Calculated properties

Task: estimate the r2SCAN+rVV10 result for Rb$_{2}$ScNpTe$_{4}$ (space group P2/m).
Answer: total magnetic moment per atom 0.00 μB per atom

Task: estimate the r2SCAN meta-GGA result for TbMo5ReSe2S6 (space group P1) (remark: 4f moments left out).
Answer: total magnetic moment per atom 0.00 μB per atom

Task: estimate the r2SCAN+U result for Mg$_{30}$NiCoO$_{32}$ (space group P4/mmm).
Answer: total magnetic moment per atom 0.02 μB per atom

Q: What does r2SCAN meta-GGA give for Sc$_{2}$Al (space group P6$_{3}$/mmc)?
A: The total magnetic moment per atom is 0.26 μB per atom.

Measurements on Ag2NiInF7 (Imma) find a saturation moment per atom of 0.00255 μB (spontaneous moment, extrapolated to 0 K, magnetisation).
Q: What does r2SCAN+U give for Ag2NiInF7 (space group Imma)?
A: The total magnetic moment per atom is 0.00 μB per atom.

Task: estimate the r2SCAN+U result for Tl2GaPuBr6 (space group P21/c).
Answer: total magnetic moment per atom 0.50 μB per atom

Task: estimate the r2SCAN meta-GGA result for CoRh$_{2}$Ga$_{3}$ (space group P4/mmm).
Answer: total magnetic moment per atom 0.00 μB per atom

Q: What does r2SCAN+U give for β′-molybdic anhydride?
A: The total magnetic moment per atom is 0.00 μB per atom.